First-principles data

HSE06, with r2SCAN's spin-orbit correction run on GaSc2Sr2BaLiAs2O5 in I-4m2, light: sun, lifetime: 1, gap: HSE06, bands: semilocal finished: computed absorber band gap in the cell = 1.69 eV